{"compound": "Nd-Bi compound Nd5Bi3", "space_group": "P63/mcm, no. 193", "method": "r2SCAN+rVV10", "bulk modulus [GPa]": 61}